First-principles data

S vacancy in RbCu2VS4 (space group Ama2) (site 4b at 0.25 0.3 0.51) was studied in r2SCAN with HSE06 band edges (remark: further charges may be stable), where its (0/1+) defect level above the top of the valence band equals 1.17 eV and its (0/1+) defect level below the bottom of the conduction band equals 0.97 eV.

RhNiCaP₂ (space group I4̄m2, No. 119) was studied in r²SCAN, where its Ca 3d partial density of states at the Fermi level per eV per Ca atom equals 0.28, its Ni 3d partial density of states at the Fermi level per eV per Ni atom equals 0.87, its Rh 4d partial density of states at the Fermi level per eV per Rh atom equals 0.74 and its P 3p partial density of states at the Fermi level per eV per P atom equals 0.29.

LaCuGa5 (space group P4/mmm) was studied in r²SCAN, where its lightness in the CIE L*a*b* color space equals 88, its CIE a* equals -2, its colour coordinate b* equals 3 and its colour coordinate C* (CIELAB) equals 3.

The (110) surface of Rh₃ErSi₂ (space group Imma, No. 74) (top layer Rh, then Er) was studied in r²SCAN, where its work function Φ equals 3.77 eV.

W₅HfTa₂ (space group Pmm2, No. 25) was studied in GGA-PBEsol, where its lowest ω_opt(Γ) (< 0 if imaginary) equals 90.48 cm⁻¹, its dimensionless electron–phonon coupling λ_el-ph equals 0.863 and its 300 K electron mean free path equals 2.214 nm.

Os₂Lu₅O₁₂ (space group C2/m, No. 12) was studied in r²SCAN, where its energy separation to the next valence band of the same spin equals 0.00 eV.

SbP4O12 (space group P-1) was studied in r²SCAN, where its elastic stiffness constant C24 equals -9.4 GPa, its elastic stiffness constant C25 equals -3.2 GPa, its elastic stiffness constant C26 equals 2.0 GPa, its elastic stiffness constant C34 equals -18.0 GPa, its elastic stiffness constant C35 equals -3.6 GPa and its elastic stiffness constant C36 equals 12.7 GPa.

LaTe₂ (space group C2/m, No. 12) (+1.5% strain along the [100] axis, no transverse cell relaxation) was studied in MACE-MPA-0 (machine-learned potential), where its E(ε) − E(0) equals 1.347 meV/atom and its uniaxial tensile stress (negative in compression) equals 0.753 GPa.

Ga₂Au₂Se₃Te (space group C2, No. 5) was studied in SOGGA, where its E_form equals -0.23 eV/atom.

Within r²SCAN, ZrY (space group Pmmn, No. 59) is found to have a free-carrier plasma frequency of 2.57 eV, a square root of the mean-square Fermi velocity of 2.53 ×10⁵ m/s, a resistivity–mean free path product (ρλ) of 20.5 ×10⁻¹⁶ Ω m², a lowest Drude plasma frequency of 1.74 eV, a maximum plasma frequency of 3.29 eV and a product of bulk resistivity and mean free path (ρ_0λ) along the optimal axis of 12.9 ×10⁻¹⁶ Ω m².

The titanium self-interstitial in dolomite-type BaTiB₂O₆ was studied in r2SCAN with HSE06 band edges (remark: further charges may be stable; The perfect crystal gains by a distortion that a defect or a carrier set off in another calculation, so it is probably unstable at 0 K, and these numbers are for the undistorted form), where its number of unpaired electrons per defect of charge +4 equals 0.00 and its number of unpaired electrons per defect of charge +3 equals 1.

Within r²SCAN, Rh2GaAl8 (space group C2/m) is found to have an elastic stiffness constant C44 of 65.3 GPa, an elastic stiffness constant C55 of 76.2 GPa, an elastic stiffness constant C66 of 59.8 GPa, an elastic stiffness constant C15 of 9.4 GPa, an elastic stiffness constant C25 of -8.7 GPa and an elastic stiffness constant C35 of 1.9 GPa.